First-principles data

| Compound | Space group | Case | Functional | Remark | Energy relative to the R3 order [meV/atom] |
|---|---|---|---|---|---|
| rhombohedral S6SnTiZr | R-3 | R-3 atomic arrangement with 0% mixed pairs | HSE06+D3 | - | -9.564 |
| rhombohedral FeO6Pb2Sn | R-3 | R-3 atomic arrangement with 0% mixed pairs | rVV10 | doubtful | 4.250 |